Calculated properties

SrCa2F6 in No. 139, electron carriers by HSE06 + spin-orbit coupling -> thermoelectric power at 900 K and a carrier density of 1e+18 cm⁻³ -564 μV K⁻¹, thermoelectric power at 900 K and a carrier density of 1e+19 cm⁻³ -367 μV K⁻¹, thermoelectric power at 900 K and a carrier density of 1e+20 cm⁻³ -180 μV K⁻¹
crystalline TaC on a-HfSiO4 by r²SCAN with HSE06 band edges (remark: a learned potential made the glass; doubtful) -> p-type SBH 4.295 eV
YAgSe2 in No. 156 by r²SCAN+rVV10 -> hole effective mass in the ab plane 1.1 m_e, c-axis hole mass mh,c 0.50 m_e
melt-quenched amorphous Si-Al-Ca-O-N (cation ratio Si:Al:Ca = 68:26:6, N/(N+O) = 0.45) by r²SCAN+rVV10 (remark: a learned potential made the glass) -> specific heat capacity in the harmonic approximation at 100 K 0.212 J/(g K), specific heat capacity in the harmonic approximation at 150 K 0.368 J/(g K), specific heat capacity in the harmonic approximation at 200 K 0.506 J/(g K), specific heat capacity in the harmonic approximation at 250 K 0.624 J/(g K), specific heat capacity in the harmonic approximation at 300 K 0.722 J/(g K), specific heat capacity in the harmonic approximation at 400 K 0.868 J/(g K)
Ti2TcIr in Fm-3m by r²SCAN -> E_f -0.94 eV/atom
Cr5O12 in No. 60 by r²SCAN+U shifted to the HSE06 gap -> long-wavelength refractive index 2.35, high-frequency relative permittivity 5.54, index of refraction at 589 nm 2.51, long-wavelength birefringence 0.058, optical birefringence at 589 nm 0.079, Abbe number 10
ML MoSi2N4/Bi(01-12) by r²SCAN+rVV10 -> energy per unit area to separate the interface into unrelaxed slabs 0.294 J m⁻², interlayer distance 3.70 Å, work function Φ of the contact 4.18 eV, change in E_vac after adding the 2D layer -0.290 eV
Ni2AgSi, (110) surface slab, around 8 Å in thickness, indices relative to the ordered structure's axes, outermost Ag exchanged for Zn by HSE06 (remark: doubtful) -> work function Φ 4.58 eV
ZnS in P63mc, +1.5% uniaxial strain along [1-100] by LDA -> calculated band gap Eg 2.05 eV; vs experiment: unstrained ZnS (phase not stated): band gap = 3.68 eV (300 K)
Ba3Fe2ScO9 in P-3m1 by r²SCAN -> mean-field ordering temperature 384 K, asymptotic Curie temperature 384 K, total magnon bandwidth W_mag 125 meV
NiAs-type MgS in P63/mmc by r²SCAN -> bulk modulus K 79 GPa; vs experiment: MgS (Fm-3m): bulk modulus = 78.9 GPa
Ta5W17GeSb in No. 107 by r²SCAN -> E_f -0.04 eV/atom
CdI2-type SnSe2 by PBEsol, with HSE06's band energies -> share of electron resistivity from LA and TA phonon scattering (nearest 5%) 15 %, electron momentum relaxation time 29 fs, μe (best axis, full e–ph matrix elements) 190 cm2/V·s, thermopower magnitude at an electron density of 10¹⁸ cm⁻³ from the same model 450 μV K⁻¹, electron density-of-states effective mass (HSE06) 1.04 m_e, electron mobility perpendicular to the c axis 170 cm2/V·s
Y2RuIrGe2 in No. 26 by r²SCAN -> Bader volume averaged over Y sites 14.8 Å³, Bader volume averaged over Ru sites 21.5 Å³, Bader volume averaged over Ir sites 24.4 Å³, Bader volume averaged over Ge sites 18.2 Å³
KV5S8 in No. 8, 600 K by r²SCAN -> frequency at 50% cumulative lattice thermal conductivity 56 cm-1, frequency at 90% cumulative lattice thermal conductivity 158 cm-1
CuHg2BS4 in I-4, electrons by r²SCAN + spin-orbit coupling (remark: The undoped crystal's own electrons and holes change the coefficient by 10 μV/K or more up to 10¹⁸ per cm³ at 600 K and up to 10¹⁹ at 900 K, and the second set's often at heavier doping and lower temperature too. Those values hang on the gap, and on giving electrons and holes the same relaxation time. r2SCAN usually makes a gap too narrow. HSE06 gives these bands a gap of 1.27 eV) -> thermoelectric power at 900 K and a carrier density of 1e+18 cm⁻³ -208 μV K⁻¹, thermoelectric power at 900 K and a carrier density of 1e+19 cm⁻³ -214 μV K⁻¹, thermoelectric power at 900 K and a carrier density of 1e+20 cm⁻³ -139 μV K⁻¹